First-principles data

2H-tungsten diselenide (space group P6₃/mmc) by BLYP (remark: it relaxed far from the starting structure) → volume of the conventional unit cell (6 atoms) 259.4 Å³
Li2AgP (space group P63/mmc) by GGA-PBE → unit cell volume 125.7 Å³, number of atoms in the cell 8, volume per atom 15.71 Å³
ErSbO₄ (space group P2₁/c) by r²SCAN → volume of the unit cell (Z = 4) 293.3 Å³
SbSiTe₄ (space group P3̄) by r²SCAN+rVV10 → cell volume V 2332 Å³, number of atoms in the cell 72
Ag4GeP10 (space group R3m) by r²SCAN → unit cell volume (hexagonal axes, 45 atoms) 886.5 Å³
GdSnI8O23F (space group P1) by r²SCAN+rVV10 → unit cell volume (34 atoms) 549.1 Å³
PdAuCuSn₂ (space group P3m1) by HSE → cell volume (5 atoms) 94.73 Å³
Tb₃ZrP₄ (space group Cmmm) by PET-OMat-S (machine-learned potential) → conventional cell volume 347.0 Å³, number of atoms in the cell 16, volume per atom 21.69 Å³